Computed values

Formula; Space group; Method; Result
Sc₅HfAl₂; Pbam; r²SCAN; "shortest Sc–Al bond length 3.08 angstrom; shortest Hf–Al bond length 3.09 angstrom; nearest-neighbour spacing d(Sc–Sc) 3.10 angstrom"
AgZn₅; Amm2; r²SCAN; "nearest-neighbour spacing d(Zn–Zn) 2.68 angstrom; shortest Ag–Zn bond length 2.70 angstrom"
Au₅Zn₅Al; P1̄; r²SCAN; "shortest Au–Zn bond length 2.57 angstrom; shortest Au–Al bond length 2.63 angstrom"
CaSbF₆; R3̄; r²SCAN; "shortest Sb–F bond length 2.04 angstrom; shortest Ca–F bond length 2.26 angstrom"